First-principles data

When valence-band holes in rhombohedral As2 S4 Sn3 Te2 (space group R-3m, #166) is calculated with r2SCAN with spin–orbit coupling (remark: The undoped crystal's own electrons and holes change the coefficient by 10 μV/K or more up to 10¹⁸ per cm³ at 300 K, up to 10¹⁹ at 600 K and up to 10²⁰ at 900 K, and the second set's often at heavier doping and lower temperature too. Those values hang on the gap, and on giving electrons and holes the same relaxation time. r2SCAN usually makes a gap too narrow. HSE06 gives these bands a gap of 0.18 eV), the absolute Seebeck coefficient S(T = 300 K) at doping level N = 1e+18 cm⁻³ is 240 uV/K, the absolute Seebeck coefficient S(T = 300 K) at doping level N = 1e+19 cm⁻³ is 278 uV/K and the absolute Seebeck coefficient S(T = 300 K) at doping level N = 1e+20 cm⁻³ is 121 uV/K.
When valence-band holes in triclinic C6H6AgClN4O4 (space group P-1, #2) is calculated with HSE06 with spin–orbit coupling, the absolute Seebeck coefficient S(T = 300 K) at doping level N = 1e+18 cm⁻³ is 706 uV/K, the absolute Seebeck coefficient S(T = 300 K) at doping level N = 1e+19 cm⁻³ is 507 uV/K, the absolute Seebeck coefficient S(T = 300 K) at doping level N = 1e+20 cm⁻³ is 310 uV/K and the absolute Seebeck coefficient S(T = 300 K) at doping level N = 1e+21 cm⁻³ is 118 uV/K.
We ran HSE06 with spin–orbit coupling on CB electrons in zinc-blende magnesium sulphide and found that its absolute Seebeck coefficient S(T = 300 K) at doping level N = 1e+18 cm⁻³ is -324 uV/K, its absolute Seebeck coefficient S(T = 300 K) at doping level N = 1e+19 cm⁻³ is -144 uV/K and its absolute Seebeck coefficient S(T = 300 K) at doping level N = 1e+20 cm⁻³ is -44 uV/K.
When valence-band holes in tetragonal ordered Sr0.75Ca0.25F2 (space group I4/mmm, #139) is calculated with HSE06 with spin–orbit coupling, the absolute Seebeck coefficient S(T = 300 K) at doping level N = 1e+18 cm⁻³ is 809 uV/K, the absolute Seebeck coefficient S(T = 300 K) at doping level N = 1e+19 cm⁻³ is 611 uV/K, the absolute Seebeck coefficient S(T = 300 K) at doping level N = 1e+20 cm⁻³ is 414 uV/K and the absolute Seebeck coefficient S(T = 300 K) at doping level N = 1e+21 cm⁻³ is 230 uV/K.
When CB electrons in tetragonal Ag1 Ga1 Mg2 Te4 (space group I-42m, #121) is calculated with HSE06 with spin–orbit coupling, the absolute Seebeck coefficient S(T = 300 K) at doping level N = 1e+18 cm⁻³ is -301 uV/K, the absolute Seebeck coefficient S(T = 300 K) at doping level N = 1e+19 cm⁻³ is -160 uV/K, the absolute Seebeck coefficient S(T = 300 K) at doping level N = 1e+20 cm⁻³ is -76 uV/K and the absolute Seebeck coefficient S(T = 300 K) at doping level N = 1e+21 cm⁻³ is -32 uV/K.
We ran r2SCAN with spin–orbit coupling on CB electrons in rhombohedral Ag2 Hf1 O6 Te1 (space group R3, #146) and found that its absolute Seebeck coefficient S(T = 300 K) at doping level N = 1e+18 cm⁻³ is -365 uV/K, its absolute Seebeck coefficient S(T = 300 K) at doping level N = 1e+19 cm⁻³ is -178 uV/K and its absolute Seebeck coefficient S(T = 300 K) at doping level N = 1e+20 cm⁻³ is -53 uV/K.
We ran HSE06 with spin–orbit coupling on holes in HgTeO3 (space group P-1) and found that its absolute Seebeck coefficient S(T = 300 K) at doping level N = 1e+18 cm⁻³ is 606 uV/K, its absolute Seebeck coefficient S(T = 300 K) at doping level N = 1e+19 cm⁻³ is 409 uV/K, its absolute Seebeck coefficient S(T = 300 K) at doping level N = 1e+20 cm⁻³ is 218 uV/K and its absolute Seebeck coefficient S(T = 300 K) at doping level N = 1e+21 cm⁻³ is 71 uV/K.
We ran HSE06 with spin–orbit coupling on CB electrons in hexagonal B4 Ir3 Sc1 (space group P6_3/m, #176) and found that its absolute Seebeck coefficient S(T = 300 K) at doping level N = 1e+18 cm⁻³ is 32 uV/K, its absolute Seebeck coefficient S(T = 300 K) at doping level N = 1e+19 cm⁻³ is 32 uV/K, its absolute Seebeck coefficient S(T = 300 K) at doping level N = 1e+20 cm⁻³ is 33 uV/K and its absolute Seebeck coefficient S(T = 300 K) at doping level N = 1e+21 cm⁻³ is -28 uV/K.